Simulation summary

Formula	Symmetry	Case	Functional	Remark	Result
AgIn3Sn2S8	R3m	Br substituting for S (next to 1 Ag, 2 In and 1 Sn), 1 in 16	DFT-r2SCAN	-	ΔE_sub -0.6 eV
UH4I5	I4, tetragonal	-	r²SCAN+rVV10	-	nearest-neighbour H–H distance 0.74 Å; U–I nearest-neighbor distance 2.87 Å
Tl(0001)/β-NaFeO2-structured LiGaO2(010) interface	-	-	r²SCAN+rVV10	this method failed a lab check: a work of adhesion's change between two substrates	work of separation 0.60 J m-2; work of adhesion W_ad (at most 2γ_metal) 0.60 J m-2; wetting angle θ 74 degrees
GaAl2N2As	I-4m2, tetragonal	-	DFT-PBEsol	-	wavenumber of the lowest-lying optical phonon at the Brillouin zone centre (negative if imaginary) 116.9 cm⁻¹; phonon contribution to the basal-plane electrical resistivity at room temperature 37.75 uOhm cm; phonon contribution to the c-axis resistivity at room temperature 494.2 uOhm cm; electron-phonon interaction constant lambda 0.319; electron mean free path (EMFP) at room temperature 8.210 nm
BaMg2Hf2O7	I4/mmm, tetragonal	-	DFT-r2SCAN	-	B/G ratio 1.59; longitudinal speed of sound 6.47 km/s; transverse sound velocity 3.78 km/s; average sound speed v_avg 4.20 km/s; Debye temperature θ_D 536 K; minimum lattice thermal conductivity 1.4 W/m-K
ScMgCu4Sn2	P4/mmm	-	DFT-r2SCAN	-	ratio of absorption cross-section to particle volume for a small sphere suspended in water at wavelengths of 400 to 700 nm 12 μm²/μm³; ratio of absorption cross-section to particle volume for a small sphere suspended in water at wavelengths of 700 to 1350 nm 3.6 μm²/μm³
Sc3NbN4	Cmmm	-	DFT-r2SCAN	-	reflectance dip wavelength 530 nm; reflectance at the dip 12 %
orthorhombic beryllium silicon nitride	-	-	GW (G₀W₀@r²SCAN)	-	calculated electronic band gap 7.0 eV
Mg3N2	P63/mmc	-	DFT-r2SCAN	-	volume per atom 13 Å³/atom
BiInO4(110) surface	P2/c, monoclinic	terminated by 2 O, with BiIn beneath	DFT-r2SCAN	-	specific surface energy 1.3 J m-2
ScTi5Ir6	Immm	-	DFT-r2SCAN	-	reflectivity for light of wavelength 450 nm 55 %; reflectivity for light of wavelength 550 nm 56 %; reflectivity for light of wavelength 633 nm 56 %; reflectivity for light of wavelength 650 nm 56 %
TlGaF6	R-3, rhombohedral	-	DFT-r2SCAN	-	net magnetization 0.0 μ_B/atom
Ti2Pt2InSb	I-42d, tetragonal	absolute temperature 300 K	DFT-r2SCAN	-	frequency below which phonons contribute 50% of κ_L 48 cm⁻¹; frequency below which phonons contribute 90% of κ_L 99 cm⁻¹
BaAl2Ge2O8 feldspar	-	point defect Ge_{Al}, frac. coords [0.08, 0.13, 0.53], Wyckoff symbol 8f	DFT-HSE06	-	ε(+/-) − E_v 4.72 eV; E_c − ε(+/-) 1.21 eV
As2ZrO5	Cmc21, orthorhombic	-	DFT-PBEsol	-	wavenumber of the lowest-lying optical phonon at the Brillouin zone centre (negative if imaginary) 28.39 cm⁻¹; one-third of the trace of the high-frequency dielectric tensor 4.364; zero-frequency electronic refractive index (directional average) 2.089
SbAsS3(102) surface	Pnma, orthorhombic	terminated by half a plane of S, with Sb beneath	r²SCAN+rVV10	-	specific surface energy 0.2 J m-2
LaGaTe2	P21/m, monoclinic	-	r²SCANh	-	calculated smallest direct band-gap energy E_g,dir 1.70 eV; calculated E_g^SOC 1.58 eV; mass density 6.45 g/cm3; energy above the convex hull of competing phases 43 meV atom⁻¹
Mo2TiSi3	Amm2, orthorhombic	-	SevenNet-l3i5 (machine-learned potential)	without LO-TO splitting	maximum zone-center phonon frequency (no LO-TO splitting) 384 cm⁻¹
VHTe2	R3m, rhombohedral	-	r²SCAN+rVV10	-	ΔH_f -0.3 eV per atom
RaPbTeO6	P312, trigonal	-	r²SCAN shifted to the HSE06 gap	-	refractive index for 589 nm light polarised normal to the c axis 1.96; index of refraction for c-polarized light (589 nm) 1.88
triclinic magnesium pyrovanadate	-	point defect O_{i}, under the most favorable growth conditions for the defect	r²SCAN with HSE06 band edges	-	formation energy with the Fermi level at midgap 2.48 eV
CaBi2O6	P42/mnm, tetragonal	-	DFT-r2SCAN	-	compression modulus 126 GPa
Sc3Zn5	I4/mmm, tetragonal	-	DFT-r2SCAN	-	Sc–Zn nearest-neighbor distance 2.74 Å; nearest-neighbour Zn–Zn distance 2.74 Å
I4/mmm In(001) on 4H SiC(11-20)	-	-	r²SCAN+rVV10 with HSE06 band edges	this method failed a lab check: a barrier's change between two metals on one substrate	n-type SBH 1.56 eV; p-type SBH 1.58 eV